DFT results

## Y2TlNa3O6 in C2/m
DFT (r2SCAN) results
electron density-of-states effective mass: 0.53 m₀
CB effective density of states at 300 K: 9.8e+18 cm⁻³
gap to the next-higher conduction band: 3.90 eV
mh*: 4.3 m₀
hole DOS mass mdh: 4.5 m₀
effective density of states for holes at T = 300 K: 2.4e+20 cm⁻³